Q: What does PBEsol give for Nb3Co3Ge2Si (P-62m)?
A: The volume of the unit cell is 122.0 Å³ and the number of formula units Z is 1.

Q: What does PBEsol give for orthorhombic In3Ga2As4Sb (Imm2, No. 44)?
A: The unit cell volume is 542.0 Å³, the number of formula units Z is 2 and the volume per atom is 27.10 Å³.

Q: What does SG4 give for hexagonal Ti6CuTe2 (P-62m, No. 189)?
A: The conventional cell volume is 154.3 Å³ and the number of formula units Z is 1.

Task: estimate the r²SCAN result for HfIr2In (I4/mmm).
Answer: unit-cell volume 134.8 Å³ and number of formula units Z 2

Task: estimate the r²SCAN result for tetragonal MgIn5 (P4/mmm, No. 123).
Answer: unit cell volume 151.0 Å³, number of formula units Z 1 and volume per atom 25.17 Å³

Task: estimate the r²SCAN result for cubic Zr2ReAl (F-43m, No. 216).
Answer: volume of the conventional unit cell (16 atoms) 286.2 Å³

Task: estimate the r²SCAN result for orthorhombic PuRu2Si2 (Fmmm, No. 69) (remark: not the ground state).
Answer: cell volume 335.8 Å³ and number of formula units Z 4

Task: estimate the AM05 result for tetragonal MgAg2PbS4 (P-42m, No. 111).
Answer: unit cell volume (Z = 1) 197.0 Å³

Task: estimate the HSE06 result for monoclinic Rb4CuAu3O8 (Cm, No. 8).
Answer: unit-cell volume 691.6 Å³, number of formula units Z 2 and volume per atom 21.61 Å³

Q: What does LDA give for monoclinic Pt2Ag (P21/m, No. 11)?
A: The unit cell volume (Z = 4) is 181.4 Å³.

Q: What does vdW-DF2 give for orthorhombic CoAs (Cmc21, No. 36)?
A: The unit cell volume is 372.8 Å³ and the number of atoms in the cell is 24.

Q: What does HSEsol give for BaAgSO (Pmmm)?
A: The unit cell volume (4 atoms) is 85.13 Å³.

Q: What does LDA give for K2N2Cl (C2/m)?
A: The volume of the unit cell is 211.4 Å³, the number of atoms in the cell is 10 and the volume per atom is 21.14 Å³.

Q: What does PBEsol give for orthorhombic WPd4Au (Pmmm, No. 47)?
A: The cell volume V is 89.82 Å³, the number of formula units Z is 1 and the volume per atom is 14.97 Å³.

Q: What does PBEsol give for alpha-LiFePO4 (remark: not the ground state)?
A: The unit cell volume is 286.2 Å³, the number of atoms in the cell is 28 and the volume per atom is 10.22 Å³.

Task: estimate the PBE result for Y2CH2 (P-3m1).
Answer: unit cell volume (Z = 1) 69.85 Å³

Task: estimate the PBEsol result for KI (Fm-3m).
Answer: unit cell volume 345.1 Å³ and number of formula units Z 4

Q: What does PBEsol give for monoclinic WPd3Au (Cm, No. 8)?
A: The unit cell volume is 149.5 Å³, the number of atoms in the cell is 10 and the volume per atom is 14.95 Å³.

Q: What does PBEsol give for monoclinic Zr3TiPt4Si4 (Pm, No. 6)?
A: The volume of the unit cell is 188.4 Å³ and the number of formula units Z is 1.

Q: What does PBEsol give for rhombohedral WMn (R-3m, No. 166) (remark: not the ground state)?
A: The unit-cell volume (hexagonal axes) is 81.50 Å³ and the number of formula units Z is 3.

Q: What does MACE-MPA-0+D3(BJ) (machine-learned potential) give for orthorhombic Ca2ZrTiO6 (Amm2, No. 38)?
A: The unit cell volume is 271.7 Å³ and the number of atoms in the cell is 20.

Q: What does r²SCAN give for hexagonal YRh3B2 (P6/mmm, No. 191)?
A: The unit-cell volume (Z = 1) is 78.54 Å³.

Task: estimate the HSE06 result for hexagonal Fe3Sn2Pb (P-6m2, No. 187).
Answer: cell volume (Z = 1) 120.6 Å³ and volume per atom 20.10 Å³

Task: estimate the PBE result for monoclinic PtNiGeSi (P21/m, No. 11).
Answer: cell volume V 117.1 Å³, number of formula units Z 2 and volume per atom 14.64 Å³